compound & symmetry & system & functional & remark & computed energy gap [eV] & measured \\
\hline
Zn$_{2}$Os$_{2}$O$_{7}$ & I4$_{1}$22 & - & HSE06 & - & 1.46 & - \\
Bi2MgO6 & P42/mnm & - & HSE06 & - & 1.04 & optical gap = 1.8 eV (diffuse reflectance) \\
Cu$_{4}$Mo$_{5}$O$_{17}$ & P$\bar{1}$ & - & DD-r2SCANH with spin-orbit coupling & - & 1.52 & - \\
Ga$_{3}$AlSe$_{2}$S$_{2}$ & P3m1 & +2.4% strain along [1$\bar{1}$00], no Poisson relaxation & HSE06+D3 & - & 2.06 & - \\
CuSb & P2$_{1}$/m & - & AM05 & - & 0.00 & - \\
MoH3F3 & R3m & at 4 GPa & DD-RSH-CAM & - & 5.73 & - \\
YHfIrO$_{6}$ & P$\bar{3}$1c & - & r²SCAN & - & 0.29 & - \\
rock-salt GaTe & Fm-3m & - & HSE12s & - & 0.00 & GaTe (C2/m): band gap = 1.66 eV (298 K) \\
BSeCl & C2/m & - & HSE06 & - & 2.89 & - \\
ScRh$_{4}$In$_{3}$ & Pmmm & - & SCAN & - & 0.00 & - \\
Sc3SbTe & P4/nmm & - & r²SCAN & - & 0.00 & - \\
33R-SiC & R3m & at 8 GPa & HSE06 & - & 2.92 & SiC (33R, R3m) at ambient pressure: band gap = 3.0 eV \\
As4S5 & P21/m & at 4 GPa & PBE0-1/3 & - & 3.18 & - \\
Ni$_{2}$AgAl$_{3}$ & P3m1 & - & r2SCAN+rVV10 & - & 0.00 & - \\
Rb2K2CdSb2 & R-3m & - & HSE06 & - & 1.34 & - \\
SrZnZr7O16 & P1 & - & r2SCAN0 & - & 6.05 & - \\
Hf$_{2}$Ni$_{8}$AgHg & P$\bar{4}$m2 & m/n superlattice, m = 1, n = 1 & PBEsol & - & 0.00 & - \\
In3PO7 & R3m & - & HSE06 & - & 3.84 & - \\
CdHfO$_{3}$ & R$\bar{3}$ & - & DD-r2SCANH with spin-orbit coupling & - & 5.54 & - \\
CuHg(SeO$_{3}$)$_{2}$ & P2$_{1}$/c & using the r²SCAN-relaxed structure & r2SCAN0 & - & 5.14 & - \\
Sc$_{2}$S$_{2}$Se & Immm & -1% [001] uniaxial strain & HSE06 & - & 2.14 & - \\
CaIn$_{4}$ & Imma & - & r²SCAN & - & 0.00 & - \\
Ag$_{2}$CoGaF$_{7}$ weberite & - & - & HSE06 & - & 2.90 & - \\
Ag7Cu & Fmmm & - & HSE12s & - & 0.00 & - \\
SnSi$_{3}$C$_{2}$Ge$_{2}$ & Fmm2 & (110) face, 9.8 Å thick film & HSE06 & - & 0.42 & - \\
SrAlGaS$_{2}$Se$_{2}$ & Ama2 & - & r²SCAN & - & 3.21 & - \\
Cs$_{2}$CdGeS$_{3}$O & P1 & - & rSCAN & - & 2.62 & - \\
ErCrO4 & I41/a & - & HSE06 & 4f levels left out & 2.18 & - \\
SrAgScS$_{3}$ & P2$_{1}$/m & - & HSE06 & - & 1.62 & - \\
Y$_{4}$ZnGa$_{3}$ & Imm2 & (100) face, 7.9 Å thick film & HSE06 & - & 0.00 & - \\
K$_{4}$ICl$_{3}$ & Cmmm & - & HSE06 & - & 5.23 & - \\
InGa$_{2}$N$_{3}$ & P3m1 & - & LDA & - & 0.55 & - \\